First-principles data

- ordered Ge<sub>0.25</sub>Si<sub>0.75</sub> (space group C2/m): LDA unit cell volume (16 atoms) 327.1 Å³
- CoRuAlSi (space group F-43m): r²SCAN unit cell volume (Z = 4) 188.5 Å³
- TiVF6 (space group P312): r2SCAN+U volume of the conventional unit cell (Z = 1) 98.64 Å³
- Hf2Ti2C3 (space group C2/m): r²SCAN unit cell volume (14 atoms) 182.3 Å³